Q: What does r²SCAN give for the (001) surface of Pd3AuPb2Bi2 [Cm]?
A: The energy of adsorption of CO (r²SCAN meta-GGA) is -0.80 eV.